Simulation summary

Compound & Space group & Theory & Remark & Result & experimental value \\
\hline
Fe & Fd-3m & r²SCAN & - & magnetisation μ0M 2.56 T; spin polarization at EF 25 % & Fe (phase not stated): saturation magnetisation = 2.18 T (77 K) \\
CaTl2Cl3F & Immm & r2SCAN+rVV10 & - & distance between the nearest calcium and fluorine atoms 2.15 Å; distance between the nearest calcium and chlorine atoms 2.65 Å; distance between the nearest thallium and chlorine atoms 3.07 Å & - \\
Zr8Sc2O19 & P-4m2 & r²SCAN & signs depend on the cell's orientation & electro-optical coefficient r51 -0.72 pm/V; electro-optical coefficient r13 -0.17 pm/V & - \\
Sn2Fe10NiBa2O22 & P-3m1 & r2SCAN+U & - & √⟨u_c²⟩ of Sn at 298 K 0.060 Å; √⟨u_⊥c²⟩ of Sn at 298 K 0.056 Å; √⟨u_c²⟩ of O at 298 K 0.079 Å; √⟨u_⊥c²⟩ of O at 298 K 0.078 Å & - \\